Simulation summary

r²SCAN+rVV10 gives Ba2MnO3I (P4/nmm, tetragonal) a formation energy from the elements of -2.52 eV/atom.
SCAN predicts that BAl3N3Sb (P3m1) (remark: doubtful: it includes the strain energy of another functional's geometry) has a formation energy from the elements of -0.77 eV/atom.
r²SCAN+D4 predicts that Bi2S3 (P21/m) has a formation energy from the elements of -0.42 eV/atom. In the lab, Bi2S3 (bismuthinite, Pnma) shows a formation enthalpy of -143.1 kJ/mol, or -0.2966 eV/atom.
r2SCAN predicts that YPdSn (P-62m) has a formation energy from the elements of -0.98 eV/atom.